Computed values

[HSE06] Cu2BeGeTe4 (space group I-4): unit cell volume = 410.3 Å³, number of atoms in the cell = 16
[r²SCAN] Sc2SiAs (space group I4_1/amd): unit cell volume (Z = 8) = 622.7 Å³
[r²SCAN] Ga2Mo3VC2 (space group P3m1): unit cell volume (8 atoms) = 102.8 Å³, volume per atom = 12.85 Å³
[LDA] GeSc2Te4 (space group Cccm): unit cell volume = 767.1 Å³, number of atoms in the cell = 28
[r²SCAN] Ga3Zr (space group I4/mmm): unit cell volume (Z = 2) = 137.5 Å³, volume per atom = 17.19 Å³
[HSE06] GaPtPdTi (space group F-43m): unit cell volume (16 atoms) = 240.4 Å³
[r²SCAN] Pr6Fe13Pb (space group I4/mcm): unit cell volume = 1594 Å³, number of formula units Z = 4
[r2SCAN+rVV10] Li3AlN2 (lithium aluminum nitride) (space group I-42d): unit cell volume (Z = 4) = 209.5 Å³, volume per atom = 8.730 Å³
[r2SCAN+U+rVV10] Co2P3O10 (space group P-1): unit cell volume = 369.6 Å³, number of formula units Z = 2
[r²SCAN] PtMgAs (space group F-43m): unit cell volume = 222.5 Å³, number of formula units Z = 4
[SevenNet-l3i5+D3(BJ) (machine-learned potential)] WMoS2Se2 (space group Pm): unit cell volume = 109.7 Å³, number of formula units Z = 1
[AM05] HfPd6Cd (space group P4/mmm): unit cell volume = 123.6 Å³, number of atoms in the cell = 8